Computed values

Sc10Ge3Sb3 in P-62m, #189 was studied in r²SCAN, where its N(EF) with SOC equals 0.71 per eV per atom. Within LDA, Fe4Ni3(11-20) in R3m, #160 (slab thickness = 6.2 Å) is found to have a net magnetic moment μ of 1.87 Bohr magnetons per atom. RbBrCl2 in R-3m, #166 was studied in HSE06, where its calculated lowest direct bandgap equals 3.80 eV and its calculated electronic band gap Eg with SOC included equals 3.45 eV. Within AM05, Ga2S2Te in I41md is found to have a formation enthalpy of -0.61 eV atom⁻¹. divanadium phosphide (V2P) in Pnma, #62 was studied in r²SCAN, where its superconducting pairing gap equals 0.53 meV, its relative width of the superconducting gap distribution equals 35 %, its London magnetic penetration depth equals 67 nm, its coherence length in the superconducting state equals 80 nm, its phonon-enhanced Sommerfeld coefficient equals 7.1 mJ/(K² mol of formula units) and its density of states at the Fermi level for both spins equals 0.64 per eV per atom. Within r²SCAN, TiNbCAs in P-6m2, #187 is found to have an average Bader charge of Ti of 1.60 e, an average Bader charge of Nb of 1.49 e, an average Bader charge of C of -1.93 e and an average Bader charge of As of -1.16 e. Holes in the valence band of Ca3SeO6 in R-3, #148 was studied in r2SCAN+SOC, where its maximum PF/τ at 300 K equals 14 ×10¹⁰ W/(m K² s), its maximum PF/τ at 600 K equals 21 ×10¹⁰ W/(m K² s) and its maximum PF/τ at 900 K equals 21 ×10¹⁰ W/(m K² s). RbOsV2O8 in C2/m, #12 was studied in r²SCAN, where its energy above hull (E_hull) equals 6 meV/atom, its energy of cohesion equals 5.53 eV atom⁻¹, its crystallographic density Dx equals 4.18 g/cc and its E_form (SOC) equals -2.119 eV atom⁻¹. An O vacancy defect (v_O) in triclinic dimagnesium diborate (2i site at (0.06, 0.86, 0.3), under the growth conditions most favorable for the defect) was studied in r2SCAN with HSE06 band edges, where its E_f(q = +2, EF = E_VBM) equals -4.27 eV, its E_f(q = +1, EF = E_VBM) equals -0.75 eV, its E_f(q = 0, EF = E_VBM) equals 1.77 eV, its E_f(q = -1, EF = E_VBM) equals 7.58 eV and its E_f(q = -2, EF = E_VBM) equals 13.80 eV. TlBiCr2O8 in P-3, #147 was studied in r²SCAN, where its elastic modulus c15 equals -3.8 GPa. Within PET-MAD-S 1.6 (machine-learned potential), InB3As4 in R3m (at 10 GPa) is found to have a lowest optical-branch frequency at the BZ center (negative for an imaginary mode) of 30.45 cm⁻¹. Within r2SCAN+rVV10 shifted to the HSE06 gap, FrRbSb3 in Fmmm, #69 is found to have an energy at which direct absorption first reaches 10 per micrometre of 1.08 eV and a theoretical maximum power conversion efficiency of a 0.5 μm thick solar cell from direct absorption of 6.7 %.